Calculated properties

hexagonal Zr4Al3C6 in P63/mmc, #194 by r²SCAN -> unscreened free-carrier plasma energy ħω_p 3.17 eV, smallest principal Drude plasma energy ħω_p 0.42 eV, energy of the lowest-lying plasmon 0.87 eV, onset of interband transitions 0.88 eV, energy width of the transparent range above the plasmon 0.01 eV, solar-weighted absorptance of an optically thick sample 59 %
TaNb5Ru6 in Cmmm by r²SCAN -> unscreened free-carrier plasma energy ħω_p 5.41 eV, smallest principal Drude plasma energy ħω_p 5.15 eV, energy of the lowest-lying plasmon 10.50 eV, solar-weighted absorptance of an optically thick sample 38 %, luminous transmittance T_lum for a 10 nm thin film 15 %, width of the hyperbolic frequency range 0.00 eV
LaRh5Sb2 in Immm by r²SCAN -> unscreened free-carrier plasma energy ħω_p 3.58 eV, smallest principal Drude plasma energy ħω_p 3.23 eV, energy of the lowest-lying plasmon 13.77 eV, plasmonic FOM (−Re ε/Im ε) at 633 nm 0.17, solar-weighted absorptance of an optically thick sample 40 %, luminous transmittance T_lum for a 10 nm thin film 22 %
orthorhombic manganese disulphide in Pnnm, #58 by r²SCAN -> unscreened free-carrier plasma energy ħω_p 3.05 eV, smallest principal Drude plasma energy ħω_p 2.44 eV, energy of the lowest-lying plasmon 21.71 eV, solar-weighted absorptance of an optically thick sample 51 %, luminous transmittance T_lum for a 10 nm thin film 28 %, width of the hyperbolic frequency range 0.00 eV
cubic Ag3GeO4 in P-43n, #218 by r²SCAN -> unscreened free-carrier plasma energy ħω_p 0.95 eV, energy of the lowest-lying plasmon 1.01 eV, energy width of the transparent range above the plasmon 0.41 eV, solar-weighted absorptance of an optically thick sample 79 %, luminous transmittance T_lum for a 10 nm thin film 80 %, average interband ε₂ between 800 and 2500 nm 2.6
monoclinic Ni2RhSe6 in C2/m, #12 by r2SCAN+rVV10 -> unscreened free-carrier plasma energy ħω_p 3.26 eV, smallest principal Drude plasma energy ħω_p 2.63 eV, energy of the lowest-lying plasmon 21.34 eV, plasmonic FOM (−Re ε/Im ε) at 633 nm 0.31, solar-weighted absorptance of an optically thick sample 41 %, luminous transmittance T_lum for a 10 nm thin film 26 %
GaAl in P-1 by r²SCAN -> unscreened free-carrier plasma energy ħω_p 11.87 eV, smallest principal Drude plasma energy ħω_p 11.30 eV, energy of the lowest-lying plasmon 14.67 eV, plasmonic FOM (−Re ε/Im ε) at 633 nm 3.0, solar-weighted absorptance of an optically thick sample 7 %, luminous transmittance T_lum for a 10 nm thin film 7 %
orthorhombic BaAuGe2 in Cmcm, #63 by r²SCAN -> unscreened free-carrier plasma energy ħω_p 4.00 eV, smallest principal Drude plasma energy ħω_p 2.18 eV, energy of the lowest-lying plasmon 11.75 eV, solar-weighted absorptance of an optically thick sample 45 %, luminous transmittance T_lum for a 10 nm thin film 34 %, width of the hyperbolic frequency range 0.00 eV
Ag5Al2 in P-1 by r²SCAN -> unscreened free-carrier plasma energy ħω_p 7.62 eV, smallest principal Drude plasma energy ħω_p 7.42 eV, plasmonic FOM (−Re ε/Im ε) at 633 nm 0.88, solar-weighted absorptance of an optically thick sample 23 %, luminous transmittance T_lum for a 10 nm thin film 29 %, width of the hyperbolic frequency range 0.00 eV
rhombohedral LaPtAl4Ge2 in R-3m, #166 by r²SCAN -> unscreened free-carrier plasma energy ħω_p 3.39 eV, smallest principal Drude plasma energy ħω_p 2.34 eV, energy of the lowest-lying plasmon 15.39 eV, solar-weighted absorptance of an optically thick sample 50 %, luminous transmittance T_lum for a 10 nm thin film 21 %, width of the hyperbolic frequency range 0.00 eV
CaMg8Cu4 in I4/mmm by r²SCAN -> unscreened free-carrier plasma energy ħω_p 5.29 eV, energy of the lowest-lying plasmon 11.31 eV, plasmonic FOM (−Re ε/Im ε) at 633 nm 1.6, solar-weighted absorptance of an optically thick sample 19 %, luminous transmittance T_lum for a 10 nm thin film 34 %, width of the hyperbolic frequency range 0.00 eV
VRu2Zn in Fm-3m by r²SCAN -> unscreened free-carrier plasma energy ħω_p 4.89 eV, energy of the lowest-lying plasmon 10.58 eV, solar-weighted absorptance of an optically thick sample 37 %, luminous transmittance T_lum for a 10 nm thin film 6 %, average interband ε₂ between 800 and 2500 nm 14
hexagonal La3NiGa3Ge2 in P-62m, #189 by r²SCAN -> unscreened free-carrier plasma energy ħω_p 2.94 eV, smallest principal Drude plasma energy ħω_p 2.86 eV, energy of the lowest-lying plasmon 13.66 eV, solar-weighted absorptance of an optically thick sample 45 %, luminous transmittance T_lum for a 10 nm thin film 19 %, width of the hyperbolic frequency range 0.00 eV
monoclinic AuAs2 in C2/c, #15 by r²SCAN -> unscreened free-carrier plasma energy ħω_p 4.54 eV, smallest principal Drude plasma energy ħω_p 2.39 eV, energy of the lowest-lying plasmon 16.50 eV, solar-weighted absorptance of an optically thick sample 51 %, luminous transmittance T_lum for a 10 nm thin film 26 %, width of the hyperbolic frequency range 0.29 eV
tetragonal ScPd5Ag2 in I4/mmm, #139 by r²SCAN -> unscreened free-carrier plasma energy ħω_p 4.17 eV, smallest principal Drude plasma energy ħω_p 4.02 eV, energy of the lowest-lying plasmon 8.06 eV, plasmonic FOM (−Re ε/Im ε) at 633 nm 0.06, solar-weighted absorptance of an optically thick sample 39 %, luminous transmittance T_lum for a 10 nm thin film 21 %
tetragonal Sc2Rh5CuB2 in P4/mbm, #127 by r²SCAN -> unscreened free-carrier plasma energy ħω_p 3.28 eV, smallest principal Drude plasma energy ħω_p 2.46 eV, solar-weighted absorptance of an optically thick sample 44 %, luminous transmittance T_lum for a 10 nm thin film 21 %, average interband ε₂ between 800 and 2500 nm 28